Fe5Co3PtNi(110) surface (#99), 7.7 Å film
functional: HSEsol
net magnetic moment: 2.31 μB/atom

post-perovskite CaSnO3, at 600 K
functional: DFT-r2SCAN
median speed (heat carriers along the best direction): 3.5 km/s
median lifetime (heat carriers along the best direction): 2.2 ps

Ta9VO25(120) surface (#82), terminated by O over O, O and O, from the bulk band edges
functional: DFT-r2SCAN
surface ionization energy: 8.09 eV

C14 SrMg2 (P63/mmc)
functional: DFT-r2SCAN
plasma frequency: 3.55 eV
rms Fermi velocity: 4.95 ×10⁵ m/s
resistivity times mean free path: 20.9 ×10⁻¹⁶ Ω m²
lowest plasma frequency: 3.45 eV
highest plasma frequency: 3.59 eV
resistivity times mean free path along best axis: 20.5 ×10⁻¹⁶ Ω m²

Li4Ca(BO3)2 (Pnnm), Na on Ca's site
functional: r2SCAN with HSE06 band edges
remark: further charges may be stable
zero phonon line (electron capture at charge 0): 4.91 eV
relaxation energy (electron capture at charge 0): 1.50 eV
mean phonon energy (electron capture at charge 0): 91 meV
lower bound on the Huang Rhys factor (electron capture at charge 0): 16.5
classical barrier to nonradiative capture (electron capture at charge 0): 1.94 eV
emission peak if radiative (electron capture at charge 0): 3.41 eV

α-SnO (#129), pair made of hydrogen at an interstitial site and hydrogen at an interstitial site (H_i–H_i)
functional: DFT-HSE06
binding energy (positive if they attract) (H_i(+1) + H_i(+1) → H_i–H_i(+2)): 0.21 eV
binding energy (positive if they attract) (H_i(+1) + H_i(+1) + 2 e⁻ → H_i–H_i(0)): 1.28 eV

V3Ta2TiC6 (#99)
functional: DFT-PBEsol
lowest optical phonon at the zone centre (negative if imaginary): 87.45 cm⁻¹

BaPdTeO6 (#149), interstitial tellurium (Te_i), in equilibrium with the phases into which the crystal would decompose
functional: r2SCAN with HSE06 band edges
remark: further charges may be stable
formation energy with Fermi level at valence band top (charge 0): 5.08 eV

Cu2HgSiS4 (Pmn21), Hg on Cu's site
functional: r2SCAN with HSE06 band edges
remark: further charges may be stable
transition level above valence band (+1/-1): 1.59 eV
transition level below conduction band (+1/-1): 0.05 eV

RuRh3 (Pmmm)
functional: DFT-PBEsol
phonon-limited resistivity at 300 K: 7.3 μΩ cm

Al2SbAs (P-4m2), Mn on Al's site
functional: r2SCAN+rVV10 with HSE06 band edges
zero phonon line (electron capture at charge 0): 0.72 eV
relaxation energy (electron capture at charge 0): 0.16 eV
mean phonon energy (electron capture at charge 0): 35 meV
emission peak if radiative (electron capture at charge 0): 0.56 eV

film of TaSi2 on AlN (10-10)
functional: DFT-r2SCAN
interface energy: 2.63 J/m²